First-principles data

Calculations on Y3ScP4 (Cmmm) with r2SCAN yield a theoretical band gap E_g of 0.00 eV. With HSE06 + spin-orbit coupling, we obtain for HgCd2S3 (Cmc21) a Seebeck coefficient along a at zero doping and T = 900 K of -645 uV/K, an undoped b-axis Seebeck coefficient at 900 K of -641 uV/K and an intrinsic Seebeck coefficient along the c axis at 900 K of -681 uV/K. Calculations on Co(SO4)F (P-1) with r2SCAN+rVV10 yield a volume of 11.6 Å^3/atom. With r2SCAN+rVV10, we obtain for C9H13NO10 (P-1) an average atomic basin volume of carbon from Bader analysis of 7.9 Å³, an average atomic basin volume of hydrogen from Bader analysis of 3.1 Å³, an average atomic basin volume of oxygen from Bader analysis of 16.4 Å³ and an average atomic basin volume of nitrogen from Bader analysis of 13.3 Å³. With r2SCAN+rVV10, we obtain for NbSiSe (P4/nmm) a modulus of elasticity in shear of 42.6 GPa, a Young's modulus (Y) of 105 GPa, a Poisson's ratio of 0.24, a density of 6.00 g/cm3, a K of 49.1 GPa and an A_U of 6.1. Calculations on Sm2O3 (P-3m1) with r2SCAN yield an electron band mass of 0.81 m₀. Calculations on T2-phase Ta5GeB2 with r2SCAN yield an average interband dielectric loss factor ε″ over the 800–2500 nm band of 31. With r2SCAN+U, we obtain for NaTl2MoF6 (Fm-3m) an effective valence band density of states (300 K) of 2.1e+21 per cm³, a splitting between the top valence band and the next same-spin band of 0.00 eV and a separation of the valence-band edges of the two spin channels of 1.80 eV. With r2SCAN, we obtain for the (001) surface of Tb2Ni2In (Cmmm) (ending in half a plane of Tb over Ni2In) a surface relaxation Δz of the outer Tb atoms (relative to the slab center, outward positive) of -0.22 Å. Calculations on YV2B6 (P6/mmm) with r2SCAN yield a formation enthalpy of -0.61 eV atom⁻¹. Calculations on RbAsF6 (R-3m) with r2SCAN yield a formation enthalpy of -2.64 eV atom⁻¹. Calculations on Sc5ON4 (Immm) with r2SCAN yield a volume of 11.3 Å^3/atom. Calculations on the (001) surface of TiTa5C3 (C2/m) (ending in C over Ti) with r2SCAN yield a WF of 4.66 eV. Calculations on CaPAs (P21/m) with HSE06 yield a theoretical band gap E_g of 0.00 eV. With r2SCAN, we obtain for Gd2ZrO5(110) surface (Cmcm) (outermost layer 2 O, subsurface O, from the bulk band edges) a VBM depth below vacuum of 5.84 eV. Calculations on holes in the valence band of La3BiO7 (Cmcm) with HSE06 + spin-orbit coupling yield an absolute Seebeck coefficient S(T = 600 K) at doping level N = 1e+18 cm⁻³ of 713 uV/K, an absolute Seebeck coefficient S(T = 600 K) at doping level N = 1e+19 cm⁻³ of 514 uV/K, an absolute Seebeck coefficient S(T = 600 K) at doping level N = 1e+20 cm⁻³ of 319 uV/K and an absolute Seebeck coefficient S(T = 600 K) at doping level N = 1e+21 cm⁻³ of 141 uV/K. With r2SCAN+rVV10, we obtain for PbZrO4 (P-421m) a volume of 12.3 Å^3/atom. With optB88-vdW, we obtain for Ge2H4O2SSe (Pc) (pressure: 1 GPa) a harmonic average of the effective mass of holes over crystal directions of 1.079 m₀. With r2SCAN, we obtain for ScVCo (Imma) an electric field gradient V_zz at Sc of 2.29 ×10²¹ V/m², a Sc-site field-gradient asymmetry parameter of 0.93, a magnitude of the Sc quadrupole coupling constant of 12.2 MHz, a maximum scandium nuclear quadrupole resonance (NQR) frequency of 2.37 MHz, an electric field gradient V_zz at V of 3.09 ×10²¹ V/m² and a V-site field-gradient asymmetry parameter of 0.30. With r2SCAN, we obtain for Sr2Ru12P7 (P-6) a N(E_F) of 0.50 per eV per atom. Calculations on C8H8CdN4S2 (C2/c) with r2SCAN+rVV10 yield an elastic modulus c46 of 2.1 GPa. With rev-vdW-DF2, we obtain for W3Se2Te4 (P3m1) (uniaxial strain ∥ [1-100]: -0.8%) an electron band mass of 0.46 m₀. With r2SCAN, we obtain for La3InGe2 (Immm) an imaginary dielectric function ε_2 (interband only) at 0.5 eV of 37, an imaginary dielectric function ε_2 (interband only) at 0.75 eV of 27, an imaginary dielectric function ε_2 (interband only) at 1 eV of 33, an imaginary dielectric function ε_2 (interband only) at 1.25 eV of 26, an imaginary dielectric function ε_2 (interband only) at 1.5 eV of 25 and an imaginary dielectric function ε_2 (interband only) at 2 eV of 17. Calculations on Al2SiO5 (Pnnm) with r2SCAN yield an electron band mass of 0.47 m₀. Calculations on Ag2HgThTi4O12 (Immm) with r2SCANh yield a formation enthalpy of -2.67 eV atom⁻¹. With HLE16, we obtain for zircon LuVO4 (uniaxial strain ∥ [110]: -0.5%) (remark: doubtful) a harmonic average of the effective mass of holes over crystal directions of 5.298 m₀. Calculations on In2AlGa3P4As2 (C2) with PET-OMAD-S (machine-learned potential) yield a bulk modulus K of 70 GPa. With HSE06, we obtain for MgPdF6(10-11) surface (R-3) (outermost layer half a plane of Mg, subsurface F, from the bulk band edges) a surface electron affinity of 7.26 eV. Calculations on PbMgSe2 (Pmc21) with r2SCAN yield an electron band mass of 0.57 m₀. When ThN (Fm-3m) is measured, the density is 11.9 g/cm³ and the cohesive energy is 1426 kJ/mol (heats of formation). Calculations on rock-salt ThN (Fm-3m) with r2SCAN yield a density of 11.83 g/cm3, a decomposition energy ΔE_d (compound minus competing phases) of -94 meV per atom, a cohesive energy per atom of 7.09 eV atom⁻¹ and a DOS at E_F of 0.51 per eV per atom. With HSE06, we obtain for NaH2Cl3 (P21/m) a theoretical minimum direct energy gap of 6.65 eV and a theoretical band gap with SOC of 6.64 eV. With r2SCAN+rVV10, we obtain for R3m BaTiO3(11-20) on P41212 SiO2(100) a shortest distance across the interface of 1.61 Å.